DFT results

We ran r2SCAN+rVV10 on La$_2$AuScTe$_5$ (Cmc2$_1$) and found that its unit cell volume (36 atoms) is 1071 Å³.
We ran hybrid DFT (HSE06) on TiV$_3$NiZn (I4/mmm) and found that its unit cell volume is 320.1 Å³ and its number of atoms in the cell is 24.